Simulation summary

With r2SCAN with independent particles and HSE06's gap, where absorption reaches 1 per μm, we obtain for Cs2Se2O7 [No. 1] (gap: HSE06, wavelength: 589, thickness: 500) (remark: 0.68 eV above the gap) a photon energy at which absorption reaches 1 per μm of 6.12 eV.
With r2SCAN+U with independent particles and r2SCAN+U's gap, where absorption reaches 1 per μm, we obtain for vanadium sesquioxide (V2O3) [No. 15] (gap: own, wavelength: 589, thickness: 500) (remark: by direct transitions alone, 0.10 eV above the indirect gap) a photon energy at which absorption reaches 1 per μm of 0.87 eV.
With r2SCAN with independent particles and r2SCAN's gap, where absorption reaches 1 per μm, we obtain for Cr8O21 [P-1] (gap: own, wavelength: 612, thickness: 500) (remark: by direct transitions alone, 0.06 eV above the indirect gap) a photon energy at which absorption reaches 1 per μm of 1.22 eV.
Calculations on β-zinc molybdate with r2SCAN with independent particles and HSE06's gap, where absorption reaches 1 per μm (remark: by direct transitions alone, 0.09 eV above the indirect gap) yield a photon energy at which absorption reaches 1 per μm of 3.84 eV.